DFT results

r²SCAN gives Ag9In4 with 14 of 36 Ag atoms replaced by Zn and 2 of 16 In atoms by Sn (remark: it fails the test of stability) a relative volume change upon formation from the pure elements of -2.39 %, a heat of formation (ΔH_form) of 0.0202 eV/atom and a ΔE vs. competing phases of 0.0615 eV/atom.